Within DFT (r2SCAN), TbGa6 (P4/nbm) is found to have a states at the Fermi level per eV per atom of its element (Tb 5d) of 0.23, a states at the Fermi level per eV per atom of its element (Ga 4s) of 0.028 and a states at the Fermi level per eV per atom of its element (Ga 4p) of 0.082.
SrEuAg2Te2F2 (P4mm) was studied in DFT (r2SCAN), where its nearest neighbours (Sr–F) equals 2.52 Å, its nearest neighbours (Eu–F) equals 2.54 Å and its nearest neighbours (Ag–Te) equals 2.90 Å.
Rb2Li2SnO4 (C2/m) was studied in hybrid DFT (HSE06), where its theoretical least direct gap equals 4.58 eV, its theoretical band gap with spin-orbit coupling equals 4.30 eV and its theoretical least direct gap with spin-orbit coupling equals 4.58 eV.
a-As0.38Se0.37Te0.25 was studied in r2SCAN with HSE06's shift (remark: a learned potential made the glass), where its refractive index at 1550 nm equals 3.415.
LuSeI (Pmmn) was studied in r2SCAN+rVV10, where its mean electron mass equals 0.65 m_e.
Within r2SCAN+rVV10, Sc3CI5 (P-1) is found to have a theoretical band gap of 0.58 eV.
Ba2Cd2As3 (C2/m) was studied in r2SCAN+rVV10 shifted to the HSE06 gap, where its refractive index at 589 nm (at 63° from a) equals 3.56, its refractive index at 589 nm (along b) equals 3.87 and its refractive index at 589 nm (at 27° from c) equals 3.95.
A freestanding sheet of TaSnSSe3 was studied in vdW-DF3-opt1, where its density of states within about 0.4 eV of the Fermi level equals 0.336 states/eV per atom.
BaCu2P4 (Fddd) was studied in r2SCAN with spin–orbit coupling (remark: The undoped crystal's own electrons and holes change the coefficient by 10 μV/K or more up to 10²¹ per cm³ at 300 K, up to 10²¹ at 600 K and up to 10²¹ at 900 K, and the second set's often at heavier doping and lower temperature too. Those values, of which some even have their sign reversed, hang on the overlap, and on giving electrons and holes the same relaxation time. r2SCAN can close a real gap. HSE06 gives these bands no gap), where its undoped Seebeck coefficient (300 K) equals -1 μV/K, its undoped Seebeck coefficient (600 K) equals 1 μV/K and its undoped Seebeck coefficient (900 K) equals 1 μV/K.
LaPd (Cmcm) was studied in DFT (r2SCAN), where its shear modulus equals 17.6 GPa, its Young's modulus equals 48.6 GPa, its Poisson ratio equals 0.38, its density equals 7.95 g/cm³, its hydrostatic bulk modulus equals 70.3 GPa and its universal anisotropy index equals 0.57.
beryllium phosphide (Be3P2) (P42/nmc) was studied in DFT (r2SCAN), where its hole mass (in the ab plane) equals 0.38 m_e and its hole mass (along c) equals 0.39 m_e.
C14H8N2S2 (P21/c) was studied in r2SCAN+rVV10, where its distance to the next valence band equals 0.08 eV.